Simulation summary

- Y2Pt4Ge3Sb [P-4m2]: r²SCAN number of electrons in occupied 4d states per Y atom 2.0, DOS-weighted average of E − EF over occupied Y 4d states -2.75 eV, number of electrons in occupied 5d states per Pt atom 9.0, DOS-weighted average of E − EF over occupied Pt 5d states -4.01 eV, number of electrons in occupied 4s states per Ge atom 1.4, DOS-weighted average of E − EF over occupied Ge 4s states -9.36 eV
- Pd3AgZn12 [P4/mmm]: r²SCAN number of electrons in occupied 4d states per Pd atom 9.6, DOS-weighted average of E − EF over occupied Pd 4d states -3.60 eV, number of electrons in occupied 4d states per Ag atom 9.8, DOS-weighted average of E − EF over occupied Ag 4d states -5.73 eV, number of electrons in occupied 3d states per Zn atom 10, DOS-weighted average of E − EF over occupied Zn 3d states -7.85 eV
- Rh3Au2Bi8 [Cmmm]: r²SCAN+rVV10 number of electrons in occupied 4d states per Rh atom 8.5, DOS-weighted average of E − EF over occupied Rh 4d states -2.20 eV, number of electrons in occupied 5d states per Au atom 9.7, DOS-weighted average of E − EF over occupied Au 5d states -4.71 eV, number of electrons in occupied 6s states per Bi atom 1.9, DOS-weighted average of E − EF over occupied Bi 6s states -10.91 eV
- K2Sc2Bi2S [I4/mmm]: r²SCAN+rVV10 number of electrons in occupied 6p states per Bi atom 4.2, DOS-weighted average of E − EF over occupied Bi 6p states -1.64 eV, number of electrons in occupied 3p states per S atom 4.8, DOS-weighted average of E − EF over occupied S 3p states -4.77 eV
- Pd4Cu5Sb [P-1]: r²SCAN number of electrons in occupied 5p states per Sb atom 3.4, DOS-weighted average of E − EF over occupied Sb 5p states -5.03 eV
- BaRhPdSn2 [I-4m2]: r²SCAN number of electrons in occupied 5s states per Sn atom 1.5, DOS-weighted average of E − EF over occupied Sn 5s states -7.58 eV, number of electrons in occupied 5p states per Sn atom 2.9, DOS-weighted average of E − EF over occupied Sn 5p states -2.72 eV
- Fr5Br4Cl [Immm]: r²SCAN+rVV10 number of electrons in occupied 4p states per Br atom 5.8, bromine 4p band centre (filled states only, valence band top at zero) -0.33 eV, number of electrons in occupied 3p states per Cl atom 5.8, chlorine 3p band centre (filled states only, valence band top at zero) -0.65 eV
- CeNi2Sn2 [P4/nmm]: r²SCAN number of electrons in occupied 5d states per Ce atom 2.3, DOS-weighted average of E − EF over occupied Ce 5d states -2.40 eV, number of electrons in occupied 4f states per Ce atom 1.1, DOS-weighted average of E − EF over occupied Ce 4f states -0.44 eV, number of electrons in occupied 3d states per Ni atom 8.9, DOS-weighted average of E − EF over occupied Ni 3d states -1.78 eV
- Zr3SiO [Cmcm]: r²SCAN number of electrons in occupied 4d states per Zr atom 3.0, DOS-weighted average of E − EF over occupied Zr 4d states -2.26 eV, number of electrons in occupied 3p states per Si atom 3.0, DOS-weighted average of E − EF over occupied Si 3p states -3.02 eV, number of electrons in occupied 2p states per O atom 4.8, DOS-weighted average of E − EF over occupied O 2p states -6.92 eV
- Rb3PrNd2Te6 [C2/m]: r²SCAN+rVV10 number of electrons in occupied 4p states per Rb atom 6.0, rubidium 4p band centre (filled states only, valence band top at zero) -10.98 eV, number of electrons in occupied 5d states per Pr atom 1.8, number of electrons in occupied 5d states per Nd atom 1.8, number of electrons in occupied 5s states per Te atom 1.7, tellurium 5s band centre (filled states only, valence band top at zero) -9.85 eV
- Pd7Cu2 [P-31m]: r²SCAN number of electrons in occupied 4d states per Pd atom 9.3, DOS-weighted average of E − EF over occupied Pd 4d states -2.57 eV, number of electrons in occupied 3d states per Cu atom 9.8, DOS-weighted average of E − EF over occupied Cu 3d states -1.91 eV
- Mn3Sc3Se8 [R-3m]: r²SCAN number of electrons in occupied 3d states per Mn atom 5.3, manganese 3d band centre (filled states only, valence band top at zero) -3.04 eV, number of electrons in occupied 3d states per Sc atom 1.6, number of electrons in occupied 4p states per Se atom 4.9, selenium 4p band centre (filled states only, valence band top at zero) -2.48 eV
- ScNiIr2 [P4/mmm]: r²SCAN number of electrons in occupied 3d states per Sc atom 2.0, DOS-weighted average of E − EF over occupied Sc 3d states -2.82 eV, number of electrons in occupied 3d states per Ni atom 8.8, DOS-weighted average of E − EF over occupied Ni 3d states -1.85 eV, number of electrons in occupied 5d states per Ir atom 8.0, DOS-weighted average of E − EF over occupied Ir 5d states -2.94 eV
- Y2ScHfN4 [P2/m]: r²SCAN number of electrons in occupied 4d states per Y atom 1.6, DOS-weighted average of E − EF over occupied Y 4d states -3.91 eV, number of electrons in occupied 3d states per Sc atom 1.4, DOS-weighted average of E − EF over occupied Sc 3d states -3.79 eV, number of electrons in occupied 5d states per Hf atom 2.1, DOS-weighted average of E − EF over occupied Hf 5d states -4.39 eV
- Na2Sc2ZrS6 [C2/m]: r²SCAN number of electrons in occupied 3d states per Sc atom 1.6, number of electrons in occupied 4d states per Zr atom 2.5, number of electrons in occupied 3p states per S atom 4.9, sulfur 3p band centre (filled states only, valence band top at zero) -2.03 eV
- SrLaCuO4 [I4mm]: r²SCAN number of electrons in occupied 5d states per La atom 1.2, lanthanum 5d band centre (filled states only, valence band top at zero) -2.83 eV, number of electrons in occupied 4f states per La atom 0.2, lanthanum 4f band centre (filled states only, valence band top at zero) -2.03 eV, number of electrons in occupied 3d states per Cu atom 8.9, copper 3d band centre (filled states only, valence band top at zero) -3.68 eV
- Zr2Cu2Si2AsP [P4mm]: r²SCAN number of electrons in occupied 4d states per Zr atom 3.2, DOS-weighted average of E − EF over occupied Zr 4d states -3.12 eV, number of electrons in occupied 3d states per Cu atom 9.7, DOS-weighted average of E − EF over occupied Cu 3d states -3.87 eV, number of electrons in occupied 3p states per Si atom 2.8, DOS-weighted average of E − EF over occupied Si 3p states -3.80 eV
- YAgGa5 [P4/mmm]: r²SCAN number of electrons in occupied 4d states per Y atom 2.4, DOS-weighted average of E − EF over occupied Y 4d states -3.08 eV, number of electrons in occupied 4d states per Ag atom 9.6, DOS-weighted average of E − EF over occupied Ag 4d states -6.26 eV, number of electrons in occupied 4s states per Ga atom 1.2, DOS-weighted average of E − EF over occupied Ga 4s states -6.32 eV
- C2H16N4O18P2U2 [P-1]: r²SCAN+rVV10 number of electrons in occupied 5f states per U atom 2.6, uranium 5f band centre (filled states only, valence band top at zero) -1.36 eV, number of electrons in occupied 2p states per C atom 2.9, carbon 2p band centre (filled states only, valence band top at zero) -4.26 eV, number of electrons in occupied 3p states per P atom 1.4, phosphorus 3p band centre (filled states only, valence band top at zero) -4.98 eV
- Ti4Ge3Si [P21/m]: r²SCAN number of electrons in occupied 3p states per Si atom 3.0, DOS-weighted average of E − EF over occupied Si 3p states -3.87 eV
- Tl3Ba2US6 [C2/m]: r²SCAN+rVV10 number of electrons in occupied 5f states per U atom 2.8, uranium 5f band centre (filled states only, valence band top at zero) -0.77 eV, number of electrons in occupied 3p states per S atom 4.8, sulfur 3p band centre (filled states only, valence band top at zero) -1.86 eV
- CaLa2Ni9 [R-3m]: r²SCAN number of electrons in occupied 5d states per La atom 2.7, DOS-weighted average of E − EF over occupied La 5d states -2.75 eV, number of electrons in occupied 4f states per La atom 0.3, DOS-weighted average of E − EF over occupied La 4f states -1.84 eV, number of electrons in occupied 3d states per Ni atom 8.9, DOS-weighted average of E − EF over occupied Ni 3d states -1.90 eV
- Sc2RuCu [P4/mmm]: r²SCAN number of electrons in occupied 3d states per Sc atom 1.9, DOS-weighted average of E − EF over occupied Sc 3d states -2.06 eV, number of electrons in occupied 4d states per Ru atom 7.6, DOS-weighted average of E − EF over occupied Ru 4d states -2.12 eV, number of electrons in occupied 3d states per Cu atom 9.7, DOS-weighted average of E − EF over occupied Cu 3d states -3.34 eV
- BaCeAuSe3 [Cmcm]: r²SCAN+rVV10 number of electrons in occupied 5p states per Ba atom 6.0, barium 5p band centre (filled states only, valence band top at zero) -13.77 eV, number of electrons in occupied 5d states per Ce atom 1.9, number of electrons in occupied 4f states per Ce atom 1.3, cerium 4f band centre (filled states only, valence band top at zero) -0.24 eV, number of electrons in occupied 5d states per Au atom 9.6
- RuRh3Al4 [Pmmm]: r²SCAN number of electrons in occupied 4d states per Ru atom 7.7, DOS-weighted average of E − EF over occupied Ru 4d states -2.35 eV, number of electrons in occupied 4d states per Rh atom 8.5, DOS-weighted average of E − EF over occupied Rh 4d states -3.16 eV, number of electrons in occupied 3p states per Al atom 2.0, DOS-weighted average of E − EF over occupied Al 3p states -4.30 eV
- Hg3Te3SO12 [P-1]: r²SCAN+rVV10 number of electrons in occupied 5d states per Hg atom 9.9, mercury 5d band centre (filled states only, valence band top at zero) -4.81 eV, number of electrons in occupied 5s states per Te atom 1.4, tellurium 5s band centre (filled states only, valence band top at zero) -8.21 eV, number of electrons in occupied 5p states per Te atom 1.9, tellurium 5p band centre (filled states only, valence band top at zero) -4.29 eV
- C11H15N3O2 [C2/c]: r²SCAN+rVV10 number of electrons in occupied 2p states per N atom 3.2, nitrogen 2p band centre (filled states only, valence band top at zero) -4.32 eV
- Ba2TaO3N [Immm]: r²SCAN number of electrons in occupied 5p states per Ba atom 5.9, barium 5p band centre (filled states only, valence band top at zero) -12.03 eV, number of electrons in occupied 5d states per Ta atom 2.5, tantalum 5d band centre (filled states only, valence band top at zero) -4.03 eV, number of electrons in occupied 2p states per O atom 5.1, oxygen 2p band centre (filled states only, valence band top at zero) -3.28 eV
- Rh2TiIn [Fm-3m]: r²SCAN number of electrons in occupied 5p states per In atom 2.3, DOS-weighted average of E − EF over occupied In 5p states -3.90 eV
- Sc2CuAgSn2 [P3m1]: r²SCAN number of electrons in occupied 3d states per Sc atom 1.9, DOS-weighted average of E − EF over occupied Sc 3d states -2.13 eV, number of electrons in occupied 3d states per Cu atom 9.7, DOS-weighted average of E − EF over occupied Cu 3d states -3.57 eV, number of electrons in occupied 4d states per Ag atom 9.7, DOS-weighted average of E − EF over occupied Ag 4d states -5.88 eV
- SrV(BO3)2 [P-1]: r²SCAN+U number of electrons in occupied 3d states per V atom 2.9, vanadium 3d band centre (filled states only, valence band top at zero) -3.50 eV, number of electrons in occupied 2p states per B atom 1.0, boron 2p band centre (filled states only, valence band top at zero) -5.44 eV, number of electrons in occupied 2p states per O atom 5.0, oxygen 2p band centre (filled states only, valence band top at zero) -3.75 eV
- Ca9Sb3N2 [P-3m1]: r²SCAN+rVV10 number of electrons in occupied 5s states per Sb atom 1.8, DOS-weighted average of E − EF over occupied Sb 5s states -10.28 eV, number of electrons in occupied 5p states per Sb atom 4.9, DOS-weighted average of E − EF over occupied Sb 5p states -3.46 eV, number of electrons in occupied 2p states per N atom 4.9, DOS-weighted average of E − EF over occupied N 2p states -3.51 eV